Simulation summary

cubic BaPtP (P2₁3)
functional: DFT (r2SCAN)
volume: 24 Å³ per atom